1. CuPt3Ba2Sb4 (P-4m2), 121Sb Mössbauer spectroscopy: DFT (r2SCAN) mean isomer shift against InSb 0.32 mm/s